According to r²SCAN, LaMgPd₂In₄ intermetallic (Amm2, #38) has a stiffness matrix element C44 of 19.5 GPa, a stiffness matrix element C55 of 36.0 GPa and a stiffness matrix element C66 of 57.7 GPa.

At the r²SCAN level, Ba₃Au intermetallic (Pnma, #62) (remark: elastically unstable) shows a stiffness matrix element C11 of 33.2 GPa, a stiffness matrix element C12 of 7.1 GPa, a stiffness matrix element C13 of 9.1 GPa, a stiffness matrix element C22 of 16.0 GPa, a stiffness matrix element C23 of 8.0 GPa and a stiffness matrix element C33 of 22.5 GPa.

At the r²SCAN level, Sr₂Y₂Sn₂O (strontium yttrium tin oxide) (I4/mmm, #139) shows a stiffness matrix element C11 of 114 GPa, a stiffness matrix element C12 of 42.4 GPa, a stiffness matrix element C13 of 24.1 GPa, a stiffness matrix element C33 of 85.4 GPa, a stiffness matrix element C44 of 30.8 GPa and a stiffness matrix element C66 of 59.8 GPa.

At the r²SCAN level, Sr(BF4)2 (C2/m) shows a stiffness matrix element C11 of 55.5 GPa, a stiffness matrix element C12 of 16.0 GPa, a stiffness matrix element C13 of 40.5 GPa, a stiffness matrix element C22 of 63.8 GPa, a stiffness matrix element C23 of 19.7 GPa and a stiffness matrix element C33 of 119 GPa.

At the r2SCAN+rVV10 level, Mn₂HfSe₆ (manganese hafnium selenide) (C2/m, #12) shows a stiffness matrix element C46 of 10.6 GPa.

According to r²SCAN, Zr₆CuAs₂ (zirconium copper arsenide) (P6̄2m, #189) has a stiffness matrix element C11 of 223 GPa, a stiffness matrix element C12 of 89.0 GPa, a stiffness matrix element C13 of 82.2 GPa, a stiffness matrix element C33 of 194 GPa and a stiffness matrix element C44 of 81.8 GPa.

At the r2SCAN+U level, Fe₃V₂W(PO₄)₆ (R3, #146) shows a stiffness matrix element C15 of -1.9 GPa.

According to r2SCAN+rVV10, BiSb₅ (bismuth antimonide) (Cc, #9) has a stiffness matrix element C44 of 30.0 GPa, a stiffness matrix element C55 of 30.0 GPa, a stiffness matrix element C66 of 32.4 GPa, a stiffness matrix element C15 of -18.9 GPa, a stiffness matrix element C25 of 18.7 GPa and a stiffness matrix element C35 of 0.0 GPa.

According to r²SCAN, GdRh₄B₄ (gadolinium rhodium boride) (P4₂/nmc, #137) has a stiffness matrix element C11 of 436 GPa, a stiffness matrix element C12 of 142 GPa, a stiffness matrix element C13 of 151 GPa, a stiffness matrix element C33 of 414 GPa, a stiffness matrix element C44 of 74.2 GPa and a stiffness matrix element C66 of 100 GPa.

According to r2SCAN+rVV10, C₅H₅Cs (cyclopentadienylcesium) (Pnma, #62) has a stiffness matrix element C11 of 28.2 GPa, a stiffness matrix element C12 of 9.8 GPa, a stiffness matrix element C13 of 7.5 GPa, a stiffness matrix element C22 of 24.8 GPa, a stiffness matrix element C23 of 5.5 GPa and a stiffness matrix element C33 of 20.0 GPa.

According to r²SCAN, YHf₂Ru₃ intermetallic (P4/mmm, #123) has a stiffness matrix element C11 of 342 GPa, a stiffness matrix element C12 of 96.4 GPa, a stiffness matrix element C13 of 92.3 GPa, a stiffness matrix element C33 of 322 GPa, a stiffness matrix element C44 of 67.9 GPa and a stiffness matrix element C66 of 69.8 GPa.

According to r²SCAN, Hf₂Ti₃C₄ (hafnium titanium carbide) (C2/m, #12) has a stiffness matrix element C11 of 395 GPa, a stiffness matrix element C12 of 84.2 GPa, a stiffness matrix element C13 of 120 GPa, a stiffness matrix element C22 of 439 GPa, a stiffness matrix element C23 of 86.7 GPa and a stiffness matrix element C33 of 413 GPa.

At the r²SCAN level, Ca₆RhAg₂ intermetallic (P6̄2m, #189) shows a stiffness matrix element C11 of 50.8 GPa, a stiffness matrix element C12 of 22.7 GPa, a stiffness matrix element C13 of 29.1 GPa, a stiffness matrix element C33 of 51.9 GPa and a stiffness matrix element C44 of 23.4 GPa.

According to r2SCAN+rVV10, C₄H₁₄N₂O₆S₂Zn (C2/c, #15) has a stiffness matrix element C11 of 30.4 GPa, a stiffness matrix element C12 of 21.2 GPa, a stiffness matrix element C13 of 17.7 GPa, a stiffness matrix element C22 of 37.1 GPa, a stiffness matrix element C23 of 27.9 GPa and a stiffness matrix element C33 of 39.0 GPa.

At the r²SCAN level, YScOSe₂ (P4/nmm, #129) shows a stiffness matrix element C11 of 159 GPa, a stiffness matrix element C12 of 49.5 GPa, a stiffness matrix element C13 of 43.4 GPa, a stiffness matrix element C33 of 123 GPa, a stiffness matrix element C44 of 18.4 GPa and a stiffness matrix element C66 of 61.3 GPa.

According to r²SCAN, La₂NiGaSi₂ (lanthanum nickel gallium silicide) (Imm2, #44) has a stiffness matrix element C11 of 140 GPa, a stiffness matrix element C12 of 60.9 GPa, a stiffness matrix element C13 of 56.7 GPa, a stiffness matrix element C22 of 155 GPa, a stiffness matrix element C23 of 47.0 GPa and a stiffness matrix element C33 of 181 GPa.

According to r²SCAN, RhPd₃Sn₄ intermetallic (Pm, #6) has a stiffness matrix element C44 of 53.3 GPa, a stiffness matrix element C55 of 75.3 GPa, a stiffness matrix element C66 of 83.9 GPa, a stiffness matrix element C15 of 0.5 GPa, a stiffness matrix element C25 of -2.3 GPa and a stiffness matrix element C35 of 1.6 GPa.

According to r2SCAN+rVV10, Cu₂GaTe₂Se (Cc, #9) has a stiffness matrix element C46 of -5.3 GPa.

According to r²SCAN, Cu2ZnSnSe3S (P1) has a stiffness matrix element C44 of 39.7 GPa, a stiffness matrix element C55 of 39.1 GPa, a stiffness matrix element C66 of 39.1 GPa, a stiffness matrix element C14 of 0.0 GPa, a stiffness matrix element C15 of 0.6 GPa and a stiffness matrix element C16 of -0.2 GPa.

At the r²SCAN level, CaCoIrSi₂ (calcium cobalt iridium silicide) (I4̄m2, #119) shows a stiffness matrix element C11 of 270 GPa, a stiffness matrix element C12 of 97.1 GPa, a stiffness matrix element C13 of 73.3 GPa, a stiffness matrix element C33 of 204 GPa, a stiffness matrix element C44 of 89.8 GPa and a stiffness matrix element C66 of 118 GPa.

At the r²SCAN level, BaPt₂S₄ (barium platinum sulfide) (P2₁/m, #11) shows a stiffness matrix element C46 of -3.3 GPa.

According to r²SCAN, Hf₂ZrNiIr₂Al₃ (Amm2, #38) has a stiffness matrix element C44 of 80.4 GPa, a stiffness matrix element C55 of 114 GPa and a stiffness matrix element C66 of 110 GPa.

At the r²SCAN level, Ag2OF2 (C2/m) shows a stiffness matrix element C44 of 2.8 GPa, a stiffness matrix element C55 of 11.7 GPa, a stiffness matrix element C66 of 1.6 GPa, a stiffness matrix element C15 of -7.1 GPa, a stiffness matrix element C25 of -15.3 GPa and a stiffness matrix element C35 of -14.4 GPa.

At the r2SCAN+rVV10 level, Bi₂S₃ (bismuth trisulfide) (C2/m, #12) (remark: elastically unstable) shows a stiffness matrix element C11 of 30.5 GPa, a stiffness matrix element C12 of 11.8 GPa, a stiffness matrix element C13 of 14.9 GPa, a stiffness matrix element C22 of 88.8 GPa, a stiffness matrix element C23 of 16.9 GPa and a stiffness matrix element C33 of 30.1 GPa.

At the r²SCAN level, PbSb₂O₆ (lead metaantimonate) (P3̄1m, #162) shows a stiffness matrix element C11 of 239 GPa, a stiffness matrix element C12 of 117 GPa, a stiffness matrix element C13 of 60.7 GPa, a stiffness matrix element C33 of 107 GPa, a stiffness matrix element C44 of 40.2 GPa and a stiffness matrix element C15 of 14.6 GPa.

At the r2SCAN+rVV10 level, C₄H₈Br₄STe (P1̄, #2) shows a stiffness matrix element C44 of 5.1 GPa, a stiffness matrix element C55 of 4.4 GPa, a stiffness matrix element C66 of 4.0 GPa, a stiffness matrix element C14 of 0.5 GPa, a stiffness matrix element C15 of -0.1 GPa and a stiffness matrix element C16 of -2.5 GPa.

According to r²SCAN, Ca₂Mg₁₂Al₇ intermetallic (P3̄, #147) has a stiffness matrix element C15 of 2.3 GPa.

According to r²SCAN, TiRhSi2 (Pnma) has a stiffness matrix element C44 of 95.0 GPa, a stiffness matrix element C55 of 103 GPa and a stiffness matrix element C66 of 108 GPa.

According to r²SCAN, CoPdAs (P4/nmm) has a stiffness matrix element C11 of 242 GPa, a stiffness matrix element C12 of 135 GPa, a stiffness matrix element C13 of 131 GPa, a stiffness matrix element C33 of 309 GPa, a stiffness matrix element C44 of 41.4 GPa and a stiffness matrix element C66 of 57.3 GPa.

According to r2SCAN+rVV10, C₈H₁₇NO₂ (P2₁, #4) has a stiffness matrix element C11 of 45.9 GPa, a stiffness matrix element C12 of 15.1 GPa, a stiffness matrix element C13 of 6.7 GPa, a stiffness matrix element C22 of 24.6 GPa, a stiffness matrix element C23 of 6.2 GPa and a stiffness matrix element C33 of 30.0 GPa.

According to r²SCAN, GdScO₃ (gadolinium scandate) (Imma, #74) has a stiffness matrix element C11 of 275 GPa, a stiffness matrix element C12 of 82.3 GPa, a stiffness matrix element C13 of 123 GPa, a stiffness matrix element C22 of 243 GPa, a stiffness matrix element C23 of 126 GPa and a stiffness matrix element C33 of 360 GPa.

At the r²SCAN level, Cs₈Ta₆O₁₉ (cesium hexatantalate) (I4/m, #87) shows a stiffness matrix element C16 of 2.2 GPa.